First-principles data

- Cr3GaTe8V [R3m], at 300 kelvin: r²SCAN+rVV10 frequency at which the normalised accumulated lattice thermal conductivity for 100 nm crystallites reaches 50% 37 cm-1, frequency at which the normalised accumulated lattice thermal conductivity for 100 nm crystallites reaches 90% 82 cm-1
- magnesium dititanate [Cmc21], at 300 kelvin: r²SCAN frequency at which the normalised accumulated lattice thermal conductivity for 100 nm crystallites reaches 50% 98 cm-1, frequency at which the normalised accumulated lattice thermal conductivity for 100 nm crystallites reaches 90% 314 cm-1
- NdGa3(BO3)4 [R32], at 300 K: r²SCAN frequency at which the normalised accumulated lattice thermal conductivity for 100 nm crystallites reaches 50% 101 cm-1, frequency at which the normalised accumulated lattice thermal conductivity for 100 nm crystallites reaches 90% 234 cm-1
- BaGa2Mg2N4 [Cm], at 600 kelvin: r²SCAN frequency at which the normalised accumulated lattice thermal conductivity for 100 nm crystallites reaches 50% 84 cm-1, frequency at which the normalised accumulated lattice thermal conductivity for 100 nm crystallites reaches 90% 303 cm-1
- platinum disulfide [R-3m], at 600 kelvin: r²SCAN+rVV10 frequency at which the normalised accumulated lattice thermal conductivity for 100 nm crystallites reaches 50% 95 cm-1, frequency at which the normalised accumulated lattice thermal conductivity for 100 nm crystallites reaches 90% 149 cm-1
- double perovskite strontium yttrium ruthenate, at 300 kelvin: r²SCAN frequency at which the normalised accumulated lattice thermal conductivity for 100 nm crystallites reaches 50% 69 cm-1, frequency at which the normalised accumulated lattice thermal conductivity for 100 nm crystallites reaches 90% 218 cm-1
- PdF2-type cobalt(II) fluoride, at 300 kelvin: r²SCAN+U frequency at which the normalised accumulated lattice thermal conductivity for 100 nm crystallites reaches 50% 102 cm-1, frequency at which the normalised accumulated lattice thermal conductivity for 100 nm crystallites reaches 90% 228 cm-1
- Ba2FMnO3 [P4/nmm], at 300 kelvin: r²SCAN+U frequency at which the normalised accumulated lattice thermal conductivity for 100 nm crystallites reaches 50% 76 cm-1, frequency at which the normalised accumulated lattice thermal conductivity for 100 nm crystallites reaches 90% 274 cm-1
- PbTa4O11 [R32], at 300 K: r²SCAN frequency at which the normalised accumulated lattice thermal conductivity for 100 nm crystallites reaches 50% 88 cm-1, frequency at which the normalised accumulated lattice thermal conductivity for 100 nm crystallites reaches 90% 293 cm-1
- AsBiSr2Zn [Cmc21], at 300 kelvin: r²SCAN+rVV10 frequency at which the normalised accumulated lattice thermal conductivity for 100 nm crystallites reaches 50% 42 cm-1, frequency at which the normalised accumulated lattice thermal conductivity for 100 nm crystallites reaches 90% 113 cm-1
- yttrium fluoride [Cmcm], at 600 kelvin: r²SCAN frequency at which the normalised accumulated lattice thermal conductivity for 100 nm crystallites reaches 50% 105 cm-1, frequency at which the normalised accumulated lattice thermal conductivity for 100 nm crystallites reaches 90% 250 cm-1
- ordered Mg0.25Zn0.75S [I-42m], at 300 kelvin: r²SCAN frequency at which the normalised accumulated lattice thermal conductivity for 100 nm crystallites reaches 50% 63 cm-1, frequency at which the normalised accumulated lattice thermal conductivity for 100 nm crystallites reaches 90% 130 cm-1
- FeGeO3 clinopyroxene [C2/c], at 600 K: r²SCAN+U frequency at which the normalised accumulated lattice thermal conductivity for 100 nm crystallites reaches 50% 77 cm-1, frequency at which the normalised accumulated lattice thermal conductivity for 100 nm crystallites reaches 90% 221 cm-1
- defect chalcopyrite Al2CdTe4, at 300 kelvin: r²SCAN+rVV10 frequency at which the normalised accumulated lattice thermal conductivity for 100 nm crystallites reaches 50% 36 cm-1, frequency at which the normalised accumulated lattice thermal conductivity for 100 nm crystallites reaches 90% 93 cm-1
- Mn2GaCr3Se8 [R-3m], at 600 K: r²SCAN frequency at which the normalised accumulated lattice thermal conductivity for 100 nm crystallites reaches 50% 51 cm-1, frequency at which the normalised accumulated lattice thermal conductivity for 100 nm crystallites reaches 90% 129 cm-1
- Ba4Ir3TaO12 [R-3m], at 300 K: r²SCAN frequency at which the normalised accumulated lattice thermal conductivity for 100 nm crystallites reaches 50% 76 cm-1, frequency at which the normalised accumulated lattice thermal conductivity for 100 nm crystallites reaches 90% 274 cm-1
- BaScSe2F [P4/mmm], at 600 K: r²SCAN frequency at which the normalised accumulated lattice thermal conductivity for 100 nm crystallites reaches 50% 137 cm-1, frequency at which the normalised accumulated lattice thermal conductivity for 100 nm crystallites reaches 90% 248 cm-1